Calculated properties

compound	space group	method	hydrostatic bulk modulus [GPa]
In2Pt9W	P4/mmm	DFT-r2SCAN	235
La4N5Sr	Immm	DFT-r2SCAN	102
AcK2LaO4	P2/m	DFT-r2SCAN	62.3
C8H16Ba2O14	P-1	r²SCAN+rVV10	29.7
O6Rh2Te	P42/mnm	DFT-r2SCAN	230
Ba3S7Sn2	P21/c	r²SCAN+rVV10	33.5